Calculated properties

| Compound | Symmetry | Functional | Result |
|---|---|---|---|
| WMoTe₄ | Pmn2₁, #31 | r2SCAN+rVV10 | volume of the unit cell 315.7 Å³; number of formula units Z 2; volume per atom 26.31 Å³ |
| Zr₃O | R3̄c, #167 | DFT (r2SCAN) | cell volume V (hexagonal axes) 431.8 Å³; number of formula units Z 6 |
| Hg₄MgSeTe₄ | I4̄, #82 | DFT (r2SCAN) | cell volume V 678.4 Å³; number of formula units Z 2 |
| NiTiSb₂O₈ | Cmmm, #65 | SevenNet-0 (machine-learned potential) | volume of the conventional unit cell (Z = 2) 274.0 Å³ |
| TaReB₄ | P6̄m2, #187 | DFT (r2SCAN) | volume of the conventional unit cell (Z = 1) 57.96 Å³ |
| Zn₃HgSe₄ | Cm, #8 | PET-OMat-S (machine-learned potential) | volume of the conventional unit cell 405.1 Å³; number of formula units Z 2; volume per atom 25.32 Å³ |
| NiInCl3 | Pm-3m | HSE06+D3 | cell volume V (5 atoms) 110.5 Å³ |
| GaF | P4/nmm, #129 | DFT (r2SCAN) | cell volume V 64.20 Å³; number of formula units Z 2 |